Calculated properties

Compound, Symmetry, Theory, Remark, Result
triclinic C8H14O6Te2, No. 2, r2SCAN+D3(BJ), -, cell volume 281.0 Å³; number of atoms in the cell 30; volume per atom 9.365 Å³
tetragonal Ti2TaNi2Al5, No. 127, EAM (force field), doubtful: it relaxed to a cell whose proportions differ from the given one's by over 8%, cell volume (20 atoms) 322.5 Å³